Calculated properties

We ran r²SCAN on orthorhombic HoPd₂Si (#62) and found that its worst-axis resistivity scaling figure of merit ρ_0 × λ is 48.0 ×10⁻¹⁶ Ω m².
We ran r²SCAN+rVV10 on trigonal Ba₆IrP (#162) and found that its worst-axis resistivity scaling figure of merit ρ_0 × λ is 83.6 ×10⁻¹⁶ Ω m² and its current spin polarization is -18 %.
We ran r²SCAN on Pd8AlP2 (C2/m) and found that its worst-axis resistivity scaling figure of merit ρ_0 × λ is 20.7 ×10⁻¹⁶ Ω m².
When Li3Ir2Ga3 (R3m) is calculated with r²SCAN, the worst-axis resistivity scaling figure of merit ρ_0 × λ is 23.3 ×10⁻¹⁶ Ω m².
We ran r²SCAN on monoclinic La₂RhAgZn (#11) and found that its worst-axis resistivity scaling figure of merit ρ_0 × λ is 37.5 ×10⁻¹⁶ Ω m².
When tetragonal HfZrPt (#123) is calculated with r²SCAN, the worst-axis resistivity scaling figure of merit ρ_0 × λ is 16.0 ×10⁻¹⁶ Ω m².
When orthorhombic Co₅RhAl₆ (#65) is calculated with r²SCAN, the worst-axis resistivity scaling figure of merit ρ_0 × λ is 34.2 ×10⁻¹⁶ Ω m².
When hexagonal Mg₃PtIn₃Ge₂ (#189) is calculated with r²SCAN, the worst-axis resistivity scaling figure of merit ρ_0 × λ is 42.8 ×10⁻¹⁶ Ω m².
We ran r²SCAN on orthorhombic Mn₂NiSn₃ (#65) and found that its worst-axis resistivity scaling figure of merit ρ_0 × λ is 38.8 ×10⁻¹⁶ Ω m².
When tetragonal LaCoPdSi₂ (#119) is calculated with r²SCAN, the worst-axis resistivity scaling figure of merit ρ_0 × λ is 26.6 ×10⁻¹⁶ Ω m².
We ran r²SCAN on Sr2CuAu3As4 (P-4m2) and found that its worst-axis resistivity scaling figure of merit ρ_0 × λ is 44.3 ×10⁻¹⁶ Ω m².
When rhombohedral Pt₂Cu₂Ge (#166) is calculated with r²SCAN, the worst-axis resistivity scaling figure of merit ρ_0 × λ is 23.0 ×10⁻¹⁶ Ω m².